compound & space group & measured & theory & calculated band gap with spin-orbit coupling [eV] \\
\hline
TaSnSe$_{2}$ & P6$_{3}$/mmc & - & hybrid DFT (HSE06) & 0.00 \\
SnPd$_{7}$As$_{2}$Te$_{2}$ & I4/mmm & - & DFT (r2SCAN) & 0.00 \\
MnAg$_{2}$TlS$_{4}$ & I$\bar{4}$2m & - & DFT (r2SCAN) & 0.00 \\
Ir$_{5}$Zr$_{4}$Ca & P4/mmm & - & DFT (r2SCAN) & 0.00 \\
Hf5VRh4 & P4/mmm & - & DFT (r2SCAN) & 0.00 \\
TaPu$_{3}$Rb$_{3}$Se$_{8}$ & R$\bar{3}$m & - & r2SCAN+rVV10 & 0.00 \\
PtBaP$_{2}$ & P2/m & - & hybrid DFT (HSE06) & 0.00 \\
GaTi$_{2}$Hf & Cmcm & - & DFT (r2SCAN) & 0.00 \\
In$_{2}$AuCa$_{8}$ & C2/m & - & DFT (r2SCAN) & 0.00 \\
La2Pt4SbAs3 & P-4m2 & - & hybrid DFT (HSE06) & 0.00 \\
YSb$_{2}$ & Pnma & - & r2SCAN+rVV10 & 0.00 \\
SnAu$_{4}$Ag$_{5}$ & C2/m & - & DFT (r2SCAN) & 0.00 \\
Y$_{2}$CTe & R$\bar{3}$m & - & DFT (r2SCAN) & 0.00 \\
TiHfAs$_{2}$ & P$\bar{3}$m1 & - & DFT (r2SCAN) & 0.00 \\
pyrite-type PbO2 & Pa-3 & PbO2 (β, P42/mnm): optical gap 1.7 eV & hybrid DFT (HSE06) & 0.00 \\
Au2SnAs & R-3m & - & DFT (r2SCAN) & 0.00 \\